First-principles data

Formula  Symmetry  System  Method  Result
O3-KCrO2  -  double counting: following, kelvin: 600  PBEsol+DMFT at 600 K  magnetic ions' share of the states at the poorer edge of the gap by DMFT, taken as 0 if there is no gap or a wide band sets it 81 %; mean lasting moment of the Cr atoms by DMFT 2.9 μB
KNi2TeSe  #107  double counting: fixed, kelvin: 300  PBEsol+DMFT at 300 K with a fixed double counting  magnetic ions' share of the states at the poorer edge of the gap by DMFT, taken as 0 if there is no gap or a wide band sets it 0.0 %
K2CrTe2  #12  double counting: following, kelvin: 600  PBEsol+DMFT at 600 K  magnetic ions' share of the states at the poorer edge of the gap by DMFT, taken as 0 if there is no gap or a wide band sets it 0.0 %
A-site-ordered perovskite Cu3Mn4ThO12  -  double counting: following, kelvin: 600  PBEsol+DMFT at 600 K  magnetic ions' share of the states at the poorer edge of the gap by DMFT, taken as 0 if there is no gap or a wide band sets it 0.0 %
RuVO5  #15  u: 7.0, j: 0.8, double counting: following, kelvin: 600  PBEsol+DMFT at 600 K with U = 7 eV and J = 0.8 eV  magnetic ions' share of the states at the poorer edge of the gap by DMFT, taken as 0 if there is no gap or a wide band sets it 0.0 %
VBr3  #2  u: 6.4, double counting: following, kelvin: 600  PBEsol+DMFT at 600 K with U = 6.4 eV  magnetic ions' share of the states at the poorer edge of the gap by DMFT, taken as 0 if there is no gap or a wide band sets it 81 %
Cs2CrSe2  Ibam  double counting: following, kelvin: 600  PBEsol+DMFT at 600 K  magnetic ions' share of the states at the poorer edge of the gap by DMFT, taken as 0 if there is no gap or a wide band sets it 0.0 %
Ca3MnO4  #13  double counting: following, kelvin: 600  PBEsol+DMFT at 600 K  magnetic ions' share of the states at the poorer edge of the gap by DMFT, taken as 0 if there is no gap or a wide band sets it 12 %; mean lasting moment of the Mn atoms by DMFT 4.9 μB
L12 NiPt3  Pm-3m  double counting: fixed, kelvin: 600  PBEsol+DMFT at 600 K with a fixed double counting  magnetic ions' share of the states at the poorer edge of the gap by DMFT, taken as 0 if there is no gap or a wide band sets it 0.0 %
Li2MnO2  #164  double counting: following, kelvin: 600  PBEsol+DMFT at 600 K  magnetic ions' share of the states at the poorer edge of the gap by DMFT, taken as 0 if there is no gap or a wide band sets it 47 %
CaLuMn4Si4  #123  -  PBEsol+DMFT at 600 K with a fixed double counting  magnetic ions' share of the states at the poorer edge of the gap by DMFT, taken as 0 if there is no gap or a wide band sets it 0.0 %; mean lasting moment of the Mn atoms by DMFT 2.5 μB
KCu3PtO6  #166  double counting: following, kelvin: 600  PBEsol+DMFT at 600 K  magnetic ions' share of the states at the poorer edge of the gap by DMFT, taken as 0 if there is no gap or a wide band sets it 0.0 %
Co3OF4  #63  u: 7.2, double counting: following, kelvin: 600  PBEsol+DMFT at 600 K with U = 7.2 eV  magnetic ions' share of the states at the poorer edge of the gap by DMFT, taken as 0 if there is no gap or a wide band sets it 87 %
Heusler Fe2CrSi  -  double counting: fixed, kelvin: 600  PBEsol+DMFT at 600 K with a fixed double counting  magnetic ions' share of the states at the poorer edge of the gap by DMFT, taken as 0 if there is no gap or a wide band sets it 0.0 %
ScTiFe4  #216  double counting: fixed, kelvin: 600  PBEsol+DMFT at 600 K with a fixed double counting  magnetic ions' share of the states at the poorer edge of the gap by DMFT, taken as 0 if there is no gap or a wide band sets it 0.0 %
MgMn2Ni4Al  P4/mmm  double counting: fixed, kelvin: 600  PBEsol+DMFT at 600 K with a fixed double counting  magnetic ions' share of the states at the poorer edge of the gap by DMFT, taken as 0 if there is no gap or a wide band sets it 0.0 %
K2CoP2  #63  j: 0.44, double counting: fixed, kelvin: 600  PBEsol+DMFT at 600 K with J = 0.44 eV and a fixed double counting  magnetic ions' share of the states at the poorer edge of the gap by DMFT, taken as 0 if there is no gap or a wide band sets it 0.0 %
RbMn2AsS  #107  double counting: following, kelvin: 600  PBEsol+DMFT at 600 K  magnetic ions' share of the states at the poorer edge of the gap by DMFT, taken as 0 if there is no gap or a wide band sets it 26 %
Mn3Rh4As  #229  double counting: fixed, kelvin: 600  PBEsol+DMFT at 600 K with a fixed double counting  magnetic ions' share of the states at the poorer edge of the gap by DMFT, taken as 0 if there is no gap or a wide band sets it 0.0 %; mean lasting moment of the Mn atoms by DMFT 3.9 μB
MgCr2O4  #227  -  PBEsol+DMFT at 600 K  magnetic ions' share of the states at the poorer edge of the gap by DMFT, taken as 0 if there is no gap or a wide band sets it 82 %; mean lasting moment of the Cr atoms by DMFT 2.9 μB
2H-BaMnO3  #194  double counting: following, kelvin: 600  PBEsol+DMFT at 600 K  magnetic ions' share of the states at the poorer edge of the gap by DMFT, taken as 0 if there is no gap or a wide band sets it 59 %; mean lasting moment of the Mn atoms by DMFT 2.9 μB
MoMn2FeAs2  P-4m2  double counting: fixed, kelvin: 600  PBEsol+DMFT at 600 K with a fixed double counting  magnetic ions' share of the states at the poorer edge of the gap by DMFT, taken as 0 if there is no gap or a wide band sets it 0.0 %
Co9Ni7H4  #164  -  PBEsol+DMFT at 600 K with a fixed double counting  magnetic ions' share of the states at the poorer edge of the gap by DMFT, taken as 0 if there is no gap or a wide band sets it 0.0 %
wadsleyite-type Mn2GeO4  -  double counting: following, kelvin: 600  PBEsol+DMFT at 600 K  magnetic ions' share of the states at the poorer edge of the gap by DMFT, taken as 0 if there is no gap or a wide band sets it 0.0 %
ThCo4B  #191  u: 6.8, double counting: fixed, kelvin: 600  PBEsol+DMFT at 600 K with U = 6.8 eV and a fixed double counting  magnetic ions' share of the states at the poorer edge of the gap by DMFT, taken as 0 if there is no gap or a wide band sets it 0.0 %
Mg3VO4  #13  double counting: following, kelvin: 600  PBEsol+DMFT at 600 K  magnetic ions' share of the states at the poorer edge of the gap by DMFT, taken as 0 if there is no gap or a wide band sets it 74 %
KFeNiAs2  #129  double counting: fixed, kelvin: 600  PBEsol+DMFT at 600 K with a fixed double counting  magnetic ions' share of the states at the poorer edge of the gap by DMFT, taken as 0 if there is no gap or a wide band sets it 0.0 %
ZnMn2O4  #88  double counting: following, kelvin: 600  PBEsol+DMFT at 600 K  magnetic ions' share of the states at the poorer edge of the gap by DMFT, taken as 0 if there is no gap or a wide band sets it 62 %
Fe3Co4Al  #229  double counting: fixed, kelvin: 1200  PBEsol+DMFT at 1200 K with a fixed double counting  magnetic ions' share of the states at the poorer edge of the gap by DMFT, taken as 0 if there is no gap or a wide band sets it 0.0 %
FeSbSe  #31  double counting: fixed, kelvin: 600  PBEsol+DMFT at 600 K with a fixed double counting  magnetic ions' share of the states at the poorer edge of the gap by DMFT, taken as 0 if there is no gap or a wide band sets it 0.0 %
LaNiO2  P4/mmm  double counting: following, kelvin: 600  PBEsol+DMFT at 600 K  magnetic ions' share of the states at the poorer edge of the gap by DMFT, taken as 0 if there is no gap or a wide band sets it 0.0 %
Fe3O4  I41/amd  u: 7.2, double counting: following, kelvin: 600  PBEsol+DMFT at 600 K with U = 7.2 eV and no U on the anions  magnetic ions' share of the states at the poorer edge of the gap by DMFT, taken as 0 if there is no gap or a wide band sets it 32 %